Calculated properties

| Crystal | Symmetry | Functional | Result |
|---|---|---|---|
| orthorhombic SrPd₂In₅ | Immm | r²SCAN | nearest neighbours (Pd–In) 2.62 Å; nearest neighbours (Sr–Pd) 3.53 Å |
| alpha-PbO2-type MgF₂ | - | r²SCAN | nearest neighbours (Mg–F) 1.96 Å |
| monoclinic Ca₂Cd₂Sb₃ | C2/m | r2SCAN+rVV10 | nearest neighbours (Cd–Sb) 2.84 Å; nearest neighbours (Sb–Sb) 2.85 Å; nearest neighbours (Ca–Sb) 3.16 Å |
| triclinic Ba₂Fe₇O₁₈ | P-1 | r2SCAN+U | nearest neighbours (Fe–O) 1.71 Å; nearest neighbours (Ba–O) 2.73 Å |
| monoclinic TaSeCl | P2₁/m | r2SCAN+rVV10 | nearest neighbours (Ta–Se) 2.56 Å; nearest neighbours (Ta–Cl) 2.57 Å |
| monoclinic NaTlBaO₃ | C2/c | r²SCAN | nearest neighbours (Tl–O) 2.15 Å; nearest neighbours (Na–O) 2.29 Å; nearest neighbours (Ba–O) 2.82 Å |
| orthorhombic Nb₂Co₂In | Cmmm | r²SCAN | nearest neighbours (Co–Co) 2.44 Å; nearest neighbours (Nb–Co) 2.58 Å; nearest neighbours (Co–In) 2.59 Å |
| AgScSnTe3 | P21/m | r2SCAN+rVV10 | nearest neighbours (Ag–Te) 2.76 Å; nearest neighbours (Sc–Te) 2.94 Å; nearest neighbours (Sn–Te) 3.21 Å |
| trigonal LiYZn₂Ge₂ | P-3m1 | r²SCAN | nearest neighbours (Zn–Ge) 2.48 Å; nearest neighbours (Li–Zn) 2.70 Å; nearest neighbours (Y–Ge) 3.00 Å |
| tetragonal YMg₂Al | P4/mmm | r²SCAN | nearest neighbours (Mg–Mg) 3.11 Å; nearest neighbours (Y–Al) 3.11 Å |
| LuFeH5 | Cmcm | r²SCAN | nearest neighbours (Fe–H) 1.55 Å; nearest neighbours (Lu–H) 2.17 Å |
| tetragonal Y₂PdPt₄Al₃ | P-4m2 | r²SCAN | nearest neighbours (Pt–Al) 2.42 Å; nearest neighbours (Pd–Pt) 2.68 Å; nearest neighbours (Y–Pt) 3.00 Å |
| monoclinic Pd₂GaTe | P2₁/c | r²SCAN | nearest neighbours (Pd–Ga) 2.53 Å; nearest neighbours (Pd–Te) 2.66 Å |
| hexagonal ScZnIn | P6₃mc | r²SCAN | nearest neighbours (Zn–In) 2.66 Å; nearest neighbours (Sc–Zn) 2.90 Å |
| Sc4BiAsSe2 | P2/m | r²SCAN | nearest neighbours (Sc–Se) 2.72 Å; nearest neighbours (Sc–As) 2.73 Å; nearest neighbours (Sc–Bi) 2.89 Å |
| Na4BaBi2 | R-3m | r2SCAN+rVV10 | nearest neighbours (Na–Bi) 3.10 Å; nearest neighbours (Ba–Bi) 3.77 Å |
| tetragonal SnAs | I4mm | r2SCAN+rVV10 | nearest neighbours (Sn–As) 2.69 Å |
| CoSe | Pmmn | r2SCAN+rVV10 | nearest neighbours (Co–Se) 2.34 Å |
| monoclinic Ba₃Ag₄Sn₈ | C2/m | r²SCAN | nearest neighbours (Ag–Sn) 2.75 Å; nearest neighbours (Ba–Sn) 3.56 Å; nearest neighbours (Ba–Ag) 3.68 Å |
| Rb2Fe2I7 | Cm | r2SCAN+U+rVV10 | nearest neighbours (Fe–I) 2.56 Å; nearest neighbours (Rb–I) 3.70 Å |
| Pd2GaAl2 | P-3m1 | r²SCAN | nearest neighbours (Pd–Al) 2.51 Å; nearest neighbours (Pd–Ga) 2.57 Å |
| cubic CdCr₄Se₈ | F-43m | r²SCAN | nearest neighbours (Cr–Se) 2.50 Å; nearest neighbours (Cd–Se) 2.55 Å |
| orthorhombic Ba₂LaInS₅ | Cmc2₁ | r2SCAN+rVV10 | nearest neighbours (In–S) 2.41 Å; nearest neighbours (La–S) 2.78 Å; nearest neighbours (Ba–S) 3.15 Å |
| Tl2Pu2TeSe6 | C2/m | r2SCAN+rVV10 | nearest neighbours (Te–Se) 2.81 Å; nearest neighbours (Pu–Se) 2.91 Å; nearest neighbours (Tl–Se) 3.25 Å |
| monoclinic K₂Cu₃RhF₁₂ | C2 | r²SCAN | nearest neighbours (Cu–F) 1.89 Å; nearest neighbours (Rh–F) 1.93 Å; nearest neighbours (K–F) 2.77 Å |
| tetragonal Hf₂AuSi₂ | P4/mbm | r²SCAN | nearest neighbours (Si–Si) 2.32 Å; nearest neighbours (Au–Si) 2.62 Å; nearest neighbours (Hf–Si) 2.69 Å |
| monoclinic FeVSe₂ | P2₁/c | r2SCAN+rVV10 | nearest neighbours (Fe–Fe) 2.33 Å; nearest neighbours (Fe–Se) 2.40 Å; nearest neighbours (V–Se) 2.55 Å |
| Ba2PdThO6 | Fm-3m | r²SCAN | nearest neighbours (Pd–O) 2.01 Å; nearest neighbours (Th–O) 2.25 Å; nearest neighbours (Ba–O) 3.01 Å |
| orthorhombic ordered Cs₀.₅Na₀.₅Au | Pnma | r²SCAN | nearest neighbours (Au–Au) 2.85 Å; nearest neighbours (Na–Au) 2.99 Å; nearest neighbours (Cs–Au) 3.58 Å |
| hexagonal Y₄InC₂Bi | P-6m2 | r²SCAN | nearest neighbours (Y–C) 2.47 Å; nearest neighbours (Y–Bi) 3.35 Å; nearest neighbours (Y–In) 3.38 Å |
| monoclinic NaMgHgF₅ | C2/c | r²SCAN | nearest neighbours (Mg–F) 1.96 Å; nearest neighbours (Hg–F) 2.21 Å; nearest neighbours (Na–F) 2.21 Å |
| tetragonal TiNbPd | P4/nmm | r²SCAN | nearest neighbours (Ti–Pd) 2.66 Å; nearest neighbours (Nb–Nb) 2.75 Å |